{"formula": "Sr₂CuAsP", "sg": "Pmmn, orthorhombic", "xc": "r²SCAN+rVV10", "energy above hull [meV/atom]": 69, "cohesive energy [eV/atom]": 3.95, "states at Fermi level [per eV per atom]": 0.30, "unenhanced Sommerfeld coefficient [mJ/(mol K²)]": 3.55, "density [g/cm³]": 4.58}
{"formula": "HfCuAl", "sg": "Imm2, orthorhombic", "xc": "r²SCAN", "energy above hull [meV/atom]": 56, "cohesive energy [eV/atom]": 5.00, "states at Fermi level [per eV per atom]": 0.49, "unenhanced Sommerfeld coefficient [mJ/(mol K²)]": 3.45, "density [g/cm³]": 9.16, "formation energy with spin-orbit coupling [eV/atom]": -0.385}